First-principles data

compound & symmetry & method & remark & result \\
\hline
Ag2Bi4La2Pd & Cmcm & r²SCAN+rVV10 & - & net moment per formula unit 0.00 μB \\
Ag3AlMg4 & Im-3m & r2SCAN & - & magnetic moment 0.00 μB per formula unit \\
Ga2IrTh3Zn3 & P-62m & r2SCAN & - & magnetic moment 0.00 μB/formula unit \\
tin antimonide & P-3m1 & rVV10 & - & net moment per formula unit 0.00 μB \\
Ca4Ga3Si5 & Pmm2 & PBEsol & - & total spin moment per formula unit 0.00 μB \\
orthorhombic CoLa2O4 & Cmce & TM & other calculations of this phase find no net moment & net moment 1.69 μB per formula unit \\
fergusonite yttrium orthoniobate & C2/c & LDA & - & total spin moment per formula unit 0.00 μB \\
GdNiP & P6_3/mmc & r2SCAN & - & total magnetic moment 7.27 μB/formula unit \\